Calculated properties

crystal  symmetry  theory  result
TaSiC2  P3m1  GGA-PBEsol  unit cell volume (Z = 3) 145.9 Å³
β-Li2TiO3  C2/c  r2SCAN+rVV10  volume of the unit cell (Z = 8) 417.6 Å³
Ti2Mo  I4/mmm  PET-OMAD-S (machine-learned potential)  conventional cell volume 95.32 Å³; number of formula units Z 2
KAg2PTe4  I-42m  GGA-PBEsol  conventional cell volume (Z = 2) 500.9 Å³
WZ InP  -  GFN1-xTB (tight binding)  unit cell volume (Z = 2) 106.8 Å³
ZnAg5  P4/mmm  PET-OMAD-S (machine-learned potential)  cell volume (Z = 1) 96.68 Å³
CoTi2  P-3m1  GGA-PBE  unit-cell volume 44.11 Å³; number of formula units Z 1; volume per atom 14.70 Å³
GeMo3C3Sn  P3m1  rVV10  unit cell volume (8 atoms) 135.6 Å³